SrTiO3 (strontium titanium trioxide) (No. 167), Co_Ti; r2SCAN with HSE06 band edges (remark: further charges may be stable; By its imaginary polar vibration the perfect crystal would distort at 0 K, and these numbers are for the undistorted form); (2+/+) level relative to the valence band maximum 0.74 eV; (2+/+) level's depth below the conduction band minimum 2.66 eV; (+/0) level relative to the valence band maximum 0.96 eV; (+/0) level's depth below the conduction band minimum 2.44 eV; (0/-) level relative to the valence band maximum 1.23 eV; (0/-) level's depth below the conduction band minimum 2.17 eV
C18H12F2O6 (No. 14); r2SCAN+rVV10; b-axis electron effective mass 1.4 m_e; electron mass 14° off the c-axis 29 m_e
sodium manganese osmium oxide Na2MnOsO6 (No. 87); HSE06 hybrid DFT; size of the largest magnetic moment inside any manganese atomic sphere 3.24 μ_B; size of the largest magnetic moment inside any osmium atomic sphere 0.39 μ_B
Ba2Pt3AuGe4 (P-4m2); r2SCAN meta-GGA; DOS(EF) (with SOC) 0.49 per eV per atom
potassium thallium terbium bromide KTl2TbBr6 (No. 146); r2SCAN+rVV10; energy separation between the two highest valence bands 0.08 eV
Ca3WO6(10-1) on top of Sb2Se3(100); r2SCAN+rVV10; work of separation W_sep 0.52 J m⁻²; shortest interatomic distance across the interface 2.04 Å; interface dipole potential -0.56 eV
ZrIr2 intermetallic (No. 141); r2SCAN meta-GGA; color coordinate L* 79; CIELAB a* 2; CIELAB yellow-blue coordinate b* -1; C* value in CIELAB color space 2
Sr3In2Sn2 intermetallic (No. 71); r2SCAN meta-GGA; principal EFG component Vzz at the In site -3.91 ×10²¹ V/m²; (Vxx − Vyy)/Vzz at the In site 0.33; magnitude of the In quadrupole coupling constant 72.9 MHz; In NQR frequency ν_NQR (highest line) 12.0 MHz; principal EFG component Vzz at the Sn site -9.08 ×10²¹ V/m²; (Vxx − Vyy)/Vzz at the Sn site 0.27
IBr3 (No. 2); PET-OMAD-S+D3(BJ) (machine-learned potential); softest optical mode frequency at q = 0 (negative if unstable) 39.89 cm^-1
NaMnUSe4 (Imma); r2SCAN+rVV10; principal EFG component Vzz at the Na site -1.04 ×10²¹ V/m²; (Vxx − Vyy)/Vzz at the Na site 0.04; magnitude of the Na quadrupole coupling constant 2.62 MHz; Na NQR frequency ν_NQR (highest line) 1.31 MHz; principal EFG component Vzz at the Mn site 2.23 ×10²¹ V/m²; (Vxx − Vyy)/Vzz at the Mn site 0.89
Ag2ICl6 (No. 15); r2SCAN+rVV10; DOS(EF) (with SOC) 0.36 per eV per atom
C5H5ClCuN2O3 (No. 15); r2SCAN+rVV10; average spin moment per Cu atom including induced moments 1 μ_B
HfIrCuIn (F-43m); r2SCAN meta-GGA; 400–700 nm absorption cross section per volume of a sphere in water in the small-particle limit 11 μm²/μm³; 700–1350 nm absorption cross section per volume of a sphere in water in the small-particle limit 7.0 μm²/μm³
HfZrO4 (Pc), Si on Hf's site next to Ta on Hf's site, an ordered alloy; PBE0 (remark: some electrons of Si_Hf–Ta_Hf(-2) may be the host's own); (-/2-) level relative to the valence band maximum 5.51 eV
ordered ZnSe0.25S0.75(110) surface (No. 215); r2SCAN+rVV10; γ_surf 0.65 J m⁻²
Ti2RhPt5 intermetallic (No. 55); r2SCAN meta-GGA; real relative permittivity (n² − k²) at 633 nm 16; imaginary part of the dielectric constant at a wavelength of 633 nm 43
Sc3Ir2Pt intermetallic (No. 123); r2SCAN meta-GGA; color coordinate L* 77; CIELAB a* 3; CIELAB yellow-blue coordinate b* 23; C* value in CIELAB color space 24
Ca2BiO2(AsO4) (No. 36), at 600 K; r2SCAN meta-GGA; third-order anharmonic force in classically sampled thermal configurations as a percent of the harmonic force 22; four-phonon percentage of the total scattering rate of heat-carrying phonons 21; tunnelling contribution as a percentage of thermal conductivity 44
La2Ru2B2C (No. 12), 99Ru Mössbauer resonance; r2SCAN meta-GGA; Ru Mössbauer isomer shift with respect to ruthenium metal 0.07 mm/s; Ru quadrupole coupling constant 0.39 mm/s; principal EFG component Vzz at the Ru site 5.00 ×10²¹ V/m²; (Vxx − Vyy)/Vzz at the Ru site 0.91
Y6Ag5Zn intermetallic (No. 65); r2SCAN meta-GGA; real relative permittivity (n² − k²) at 633 nm -3.1; imaginary part of the dielectric constant at a wavelength of 633 nm 7.8
TiV5W6 intermetallic (No. 71); r2SCAN meta-GGA; real relative permittivity (n² − k²) at 633 nm 1.2; imaginary part of the dielectric constant at a wavelength of 633 nm 24
BAsO3 (Cc); HSE06 hybrid DFT; calculated bandgap energy 5.96 eV
CaPt3Ga4 intermetallic (No. 123); r2SCAN meta-GGA; bare intraband plasma frequency ħω_p 6.08 eV; lowest bare plasma energy over all polarisations 5.35 eV; lowest plasmon energy 14.42 eV; −Re(ε)/Im(ε) at a wavelength of 633 nm 1.5; fraction of incident sunlight absorbed by an opaque specimen 26 %; light transmittance τv of a 10 nm layer 42 %
Rh2Pt3Cu (P4/mmm); r2SCAN meta-GGA; average net Bader charge per Rh atom 0.21 e; average net Bader charge per Pt atom -0.27 e; average net Bader charge per Cu atom 0.38 e